Calculated properties

Formula  Space group  System  Method  Remark  Result
Ge1 Ni2 Si1  P2_1/m  dilute solid solution of ruthenium  r2SCAN  it replaces Ni  solution energy E_sol at solute saturation 0.14 eV; volume change ΔV 4.0 Å³ per solute atom
Ba2 O6 Y1 Zr1  C2/m  P = 5 GPa  PBEsol  doubtful: the average over energy may be far from the value at the Fermi level itself, and can even change the other way  density of states within about 0.2 eV of the Fermi energy 1.049 states/eV per atom
Hf2Rh2Au  P4/mbm  -  r2SCAN  -  absorption cross section per unit volume of a small sphere in water from 400 to 700 nm 14 μm²/μm³; absorption cross section per unit volume of a small sphere in water from 700 to 1350 nm 6.3 μm²/μm³
tin(II) sulfide (SnS)  P-1  300 K  r²SCAN+rVV10  -  Λ_median of heat-carrying phonons 9.6 nm; median v_g of heat-carrying phonons 1.7 km s⁻¹; median relaxation time of heat-carrying phonons 5.7 ps
Cl5 Li1 Rb1 U1  C2/c  -  r²SCAN+U  -  modulus of the U atomic spin moment with SO coupling 2.61 μB; net spin magnetic moment including spin–orbit interaction 2.90 μB per formula unit
Cd1 Np1 Rb1 Te3  P2_1/m  -  r²SCAN+rVV10  -  Cd–Te nearest-neighbor distance 2.78 Å; Np–Te nearest-neighbor distance 3.12 Å; Rb–Te nearest-neighbor distance 3.62 Å
chalcostibite copper antimony disulphide  -  interstitial H atom (H(i)), in the growth limit that most favours this defect  r²SCAN+rVV10 with HSE06 band edges  -  defect formation energy at mid-gap 1.47 eV
TaIrGa  P-62m  -  r2SCAN  -  interband ε_2 averaged over 800–2500 nm 17
Ag2 Al3 Sr1  P6/mmm  -  MS2  -  density of states within about 0.2 eV of the Fermi energy 0.298 states/eV per atom
La2Pt4CuAl3  P-4m2  -  r2SCAN  -  ⟨q_Bader⟩(La) 1.64 e; ⟨q_Bader⟩(Pt) -2.18 e; ⟨q_Bader⟩(Cu) 0.02 e; ⟨q_Bader⟩(Al) 1.81 e
NaLiTlBr3  P21/m  -  r²SCAN+rVV10  -  distance to the convex hull 39 meV/atom; cohesive energy of the solid 3.05 eV/atom; density ρ 4.52 g/cc; formation energy per atom including spin-orbit coupling -1.427 eV/atom
Au1 Ba6 Ir1 Pd2  R3  -  r2SCAN  -  mean Ba Bader volume 36.8 Å³; mean Ir Bader volume 44.3 Å³; mean Pd Bader volume 44.2 Å³; mean Au Bader volume 47.4 Å³
TmPd2Sn  Fm-3m  -  r2SCAN  -  superconducting transition temperature for μ* = 0.10 without 4f moments 4.7 K; superconducting transition temperature for μ* = 0.16 without 4f moments 3.1 K
CdI2-type vanadium(II) iodide  -  uniaxial strain ε = +3% along [1-100]  rVV10  -  mean atomic volume 32.7 Å3/atom
Al1 Ca2 Sn2  C2/m  -  r2SCAN  -  absorption cross section per unit volume of a small sphere in water from 400 to 700 nm 12 μm²/μm³; absorption cross section per unit volume of a small sphere in water from 700 to 1350 nm 5.3 μm²/μm³
ZrTa2Co9  R-3m  -  r²SCAN with spin–orbit coupling  -  spin-only magnetisation 1.00 T
Ag1 Au5 Sb6  C2/m  -  r2SCAN  -  modulus of rigidity (G) 21.1 GPa; Young's modulus of elasticity 58.6 GPa; Poisson ratio 0.38; density ρ 10.8 g/cc; inverse volume compressibility 84.7 GPa; universal anisotropy 6.6
Al2 B2 Co5 Zn1  P4/mbm  -  r2SCAN  -  Co 3d PDOS at E_F (states/eV/Co atom) 0.39; Zn 3d PDOS at E_F (states/eV/Zn atom) 0.018; Al 3p PDOS at E_F (states/eV/Al atom) 0.089; B 2p PDOS at E_F (states/eV/B atom) 0.12
C28H16Cd2N4O8  P-1  -  r²SCAN+rVV10  -  2p-projected electron count per C site in the occupied bands 2.6; C 2p-band center vs. VBM (occupied states) -5.06 eV; 2p-projected electron count per O site in the occupied bands 4.8; O 2p-band center vs. VBM (occupied states) -3.37 eV
Au1 Mg8 Zn2  C2/m  -  r2SCAN  -  E_f -0.17 eV/atom
α-gallium orthophosphate  P3_121  negative charge carriers (e⁻)  r²SCAN with spin–orbit coupling  -  thermoelectric power at room temperature and a carrier density of 1e+18 cm⁻³ -404 uV/K; thermoelectric power at room temperature and a carrier density of 1e+19 cm⁻³ -214 uV/K; thermoelectric power at room temperature and a carrier density of 1e+20 cm⁻³ -69 uV/K
H1 Rh6 Ti2  Fm-3m  -  r2SCAN  -  Ti 3d PDOS at E_F (states/eV/Ti atom) 0.42; Rh 4d PDOS at E_F (states/eV/Rh atom) 0.49; H 1s PDOS at E_F (states/eV/H atom) 0.016
ZnSnP2 (101)/CuInS2 (101) interface, coincidence cell 2  -  -  r²SCAN+rVV10  -  work of separation W_sep 1.12 J m-2; closest atomic contact across the interface 2.19 Å
Cl6 K2 Mn1 Rb1  P2_1/c  -  r²SCAN+U+rVV10  -  3p-projected electron count per Cl site in the occupied bands 5.6; Cl 3p-band center vs. VBM (occupied states) -1.77 eV
Mn1 S6 Te2  C2/m  -  r²SCAN+rVV10  -  bulk modulus K 29 GPa
As1 Cl6 Li2 Tl1  R-3  -  PBEsol  without LO-TO splitting  ω_max(Γ) 321 1/cm
La6 O12 W1  R-3  -  r2SCAN  -  K/μ 2.42; longitudinal wave velocity 5.56 km s⁻¹; shear wave velocity 2.87 km s⁻¹; average speed of sound 3.21 km s⁻¹; Debye temperature T_D 380 K; amorphous limit of the lattice thermal conductivity 0.99 W/m·K
ZnSe (110)/InGaAs2 (112) [zincblende (110)] interface  -  -  r²SCAN+rVV10  -  work of separation W_sep 1.24 J m-2; closest atomic contact across the interface 2.42 Å; dipole at the interface 0.15 eV
B2 Ir2 Pr1  Fddd  -  r2SCAN  -  average on-site harmonic force constant for praseodymium 99 N/m; average on-site harmonic force constant for iridium 291 N/m; average on-site harmonic force constant for boron 184 N/m
Cl6 Li1 Mg2 Rb1  C2/c  -  r²SCAN+rVV10  -  m_h at 2° to [100] 10 m0; effective mass of holes in the b direction 18 m0; hole effective mass at 2° from the normal to the ab plane 30 m0
SrRh12B6  R-3m  -  r2SCAN  -  bulk modulus K 223 GPa
Mo2 Ni5 Pt5  C2/m  -  r2SCAN  -  magnetic moment 0.00 μB/atom